{"formula": "benitoite-type BaSnSi3O9", "xc": "HSE06, on the structure from r²SCANh", "ion-clamped dielectric constant from the HSE06 hybrid functional": 2.68}